Computed values

[r2SCAN, quasi-harmonic to first order, at constant pressure, with the electrons' part, if any] MgPd6SnB (F-43m, cubic): constant-pressure heat capacity C_p at 300 K computed with the r2SCAN functional = 215.1 J/(mol K)
[PET-OMAD-S (machine-learned potential)] B2 NiAl (Pm-3m), at 7.5 GPa: direction-averaged CLTE at 300 K = 11.63 ppm/K, mean Gruneisen parameter ⟨γ⟩ (300 K) = 2.046, C_p at 300 K = 44.82 J/(mol K), S at 298.15 K = 48.90 J/(mol K) [experiment: NiAl (Pm-3m) at ambient pressure: linear thermal expansion coefficient 15.3 10⁻⁶/K (mean up to 1000 C), heat capacity 10.984 cal/(mol K) (298 K); NiAl (cubic, Pm-3m) at ambient pressure: standard entropy 54.1 J/(mol K) (298 K)]